Calculated properties

According to r2SCAN+rVV10, rhombohedral Y2C(0001) on tetragonal CoPt(001) has a work of separation per unit area of 4.10 J m⁻², a minimum distance across the interface d_min of 2.70 Å and a Φ(Y2C) − Φ(CoPt) of -1.32 eV.
According to r2SCAN+rVV10, cubic TiN(100) on PbFCl-type NdSF(001) (remark: this method failed a lab check: work of separation) has a work of separation per unit area of 0.683 J m⁻².
At the r2SCAN+rVV10 level, tetragonal Rb2HgO2(101) on orthorhombic CsS(101) shows a work of separation per unit area of 0.373 J m⁻², a minimum distance across the interface d_min of 2.88 Å and a potential step due to the interface dipole of -0.192 eV.
At the r2SCAN+rVV10 level, hexagonal LaCu2(10-11) on hexagonal AlN(10-10) (remark: this method failed a lab check: work of separation) shows a work of separation per unit area of 1.93 J m⁻².
At the r2SCAN+rVV10 level, orthorhombic RuP2(010) on tetragonal ZrO2(100), coincidence cell 2 shows a work of separation per unit area of 1.09 J m⁻², a minimum distance across the interface d_min of 1.61 Å and a potential step due to the interface dipole of 2.34 eV.
At the r2SCAN+rVV10 level, fcc Pt(111) on orthorhombic InGaN2(010) [wurtzite (10-10)] (remark: this method failed a lab check: work of separation) shows a work of separation per unit area of 2.74 J m⁻².
At the r2SCAN+rVV10 level, Cmc21 Y3GaO6(110) on C2/m AlNbO4(20-1) shows a work of separation per unit area of 1.15 J m⁻², a minimum distance across the interface d_min of 1.88 Å and a potential step due to the interface dipole of -0.320 eV.
According to r2SCAN+rVV10, orthorhombic TiSi(210) on cubic MgAg(100) has a work of separation per unit area of 1.90 J m⁻², a minimum distance across the interface d_min of 2.44 Å and a Φ(TiSi) − Φ(MgAg) of 0.206 eV.
According to r2SCAN+rVV10, Fm-3m Ag(100) on P4/nmm NdOBr(001) (remark: this method failed a lab check: work of separation) has a work of separation per unit area of 0.383 J m⁻².
At the r2SCAN+rVV10 level, monoclinic MgMoO4(010) on orthorhombic BeSiN2(010) shows a work of separation per unit area of 0.84 J m⁻², a minimum distance across the interface d_min of 1.72 Å and a potential step due to the interface dipole of -0.66 eV.
According to r2SCAN+rVV10, R-3 MgPdF6(01-12) on Fm-3m RbI(110) has a work of separation per unit area of 0.390 J m⁻², a minimum distance across the interface d_min of 2.63 Å and a potential step due to the interface dipole of 1.69 eV.
According to r2SCAN+rVV10, tetragonal Mo2B(001) on fcc Cu(100), coincidence cell 3 has a work of separation per unit area of 3.92 J m⁻², a minimum distance across the interface d_min of 2.00 Å and a Φ(Mo2B) − Φ(Cu) of 0.547 eV.
At the r2SCAN+rVV10 level, rhombohedral Pt2Te3(0001) on cubic TiW(111) [bcc (111)] shows a work of separation per unit area of 2.57 J m⁻², a minimum distance across the interface d_min of 2.74 Å and a Φ(Pt2Te3) − Φ(TiW) of 1.13 eV.
At the r2SCAN+rVV10 level, hexagonal BN(0001) on rhombohedral Bi2Te3(0001) shows a work of separation per unit area of 0.281 J m⁻², a minimum distance across the interface d_min of 3.73 Å and a potential step due to the interface dipole of -0.189 eV.
According to r2SCAN+rVV10, Pnma Sr3SiO(100) on F-43m BN(110) has a work of separation per unit area of 0.67 J m⁻², a minimum distance across the interface d_min of 2.71 Å and a potential step due to the interface dipole of -1.58 eV.
At the r2SCAN+rVV10 level, tetragonal Pd4Se(001) on orthorhombic SrCO3(101) (remark: this method failed a lab check: work of separation) shows a work of separation per unit area of 0.84 J m⁻².
According to r2SCAN+rVV10, orthorhombic Sr2Ta2O7(010) on tetragonal Ba2SnO4(001), coincidence cell 2 has a work of separation per unit area of 1.07 J m⁻², a minimum distance across the interface d_min of 2.36 Å and a potential step due to the interface dipole of 0.796 eV.
According to r2SCAN+rVV10, Pnma SrH2(100) on Fd-3m Ge(111) has a work of separation per unit area of 1.67 J m⁻², a minimum distance across the interface d_min of 1.61 Å and a potential step due to the interface dipole of -1.10 eV.
At the r2SCAN+rVV10 level, P-4m2 InGaSb2(100) [zincblende (110)] on Ia-3 La2O3(110) shows a work of separation per unit area of 0.53 J m⁻², a minimum distance across the interface d_min of 2.13 Å and a potential step due to the interface dipole of 1.77 eV.
According to r2SCAN+rVV10, orthorhombic InGaN2(100) [wurtzite (11-20)] on mullite-type Bi2Al4O9(100) has a work of separation per unit area of 0.78 J m⁻², a minimum distance across the interface d_min of 2.22 Å and a potential step due to the interface dipole of 0.92 eV.
According to r2SCAN+rVV10, cubic Ge(100) on orthorhombic MgSiN2(100) has a work of separation per unit area of 1.69 J m⁻², a minimum distance across the interface d_min of 1.90 Å and a potential step due to the interface dipole of 0.654 eV.
At the r2SCAN+rVV10 level, tetragonal Ba2Nb5O9(001) on cubic GeTe(100) (remark: this method failed a lab check: work of separation) shows a work of separation per unit area of 0.928 J m⁻².
At the r2SCAN+rVV10 level, the Pt(111)/MgO(001) (rock salt structure) interface (remark: this method failed a lab check: a work of adhesion's change between two substrates) shows an interface separation energy of 1.02 J m⁻², a work of adhesion (capped at twice the metal surface energy) of 1.02 J m⁻² and a θ_c of 121 °. As measured, Pt on MgO has a work of adhesion of 1.51 J/m² ((100) face, solid metal particles, ultrahigh vacuum, GISAXS particle shape).
According to r2SCAN+rVV10, C15 YNi2(111) on hexagonal BaAgSb(0001) (remark: this method failed a lab check: work of separation) has a work of separation per unit area of 1.75 J m⁻².